{"compound": "Cd₃ZnS₄", "space_group": "Cm", "method": "optB88-vdW", "unit cell volume [Å³]": 393.5, "number of formula units Z": 2, "volume per atom [Å³]": 24.60}
{"compound": "Zn₃S₂Te", "space_group": "I4̄m2", "method": "PET-OMAD-S (machine-learned potential)", "unit cell volume (12 atoms) [Å³]": 263.3}
{"compound": "Na₂InF₅", "space_group": "Cmcm", "method": "r2SCAN", "unit cell volume [Å³]": 515.2, "number of formula units Z": 4, "volume per atom [Å³]": 16.10}
{"compound": "RuRh₃AgP₁₂", "space_group": "R3̄", "method": "r2SCAN+rVV10", "unit cell volume (hexagonal axes, 51 atoms) [Å³]": 779.3}
{"compound": "Li7TaO6", "space_group": "R3", "method": "r2SCAN", "unit cell volume (hexagonal axes, 42 atoms) [Å³]": 383.9}
{"compound": "CaMg3F8", "space_group": "Pm-3m", "method": "PBE", "unit cell volume (12 atoms) [Å³]": 135.6}
{"compound": "MgZrAs₂", "space_group": "P6₃mc", "method": "r2SCAN", "unit cell volume (16 atoms) [Å³]": 333.8, "volume per atom [Å³]": 20.86}
{"compound": "Ti4AlN2O", "space_group": "Amm2", "method": "r2SCAN", "unit cell volume (16 atoms) [Å³]": 182.6, "volume per atom [Å³]": 11.41}
{"compound": "Mn₃Co", "space_group": "I4/mmm", "method": "MACE-MPA-0 (machine-learned potential)", "unit cell volume [Å³]": 174.3, "number of formula units Z": 4}
{"compound": "Mg₄Sn₃", "space_group": "Immm", "method": "PBEsol", "unit cell volume (14 atoms) [Å³]": 322.5}
{"compound": "Gd₃ScC", "space_group": "Pm3̄m", "method": "MACE-MPA-0 (machine-learned potential)", "unit cell volume (5 atoms) [Å³]": 127.1, "volume per atom [Å³]": 25.41}
{"compound": "Ca₃Mg(CO₃)₄", "space_group": "P2₁", "method": "r2SCAN", "unit cell volume (40 atoms) [Å³]": 465.2, "volume per atom [Å³]": 11.63}